First-principles data

[time-dependent r²SCAN] aluminium monosulfide (AlS) in P3̄m1: main peak of electron energy loss by TDDFT = 17.2 eV